Ba2MgB6O12 in R-3, (01-15) surface by DD-RSH-CAM, as a correction to r2SCAN → surface electron affinity χ calculated with DD-RSH-CAM -0.24 eV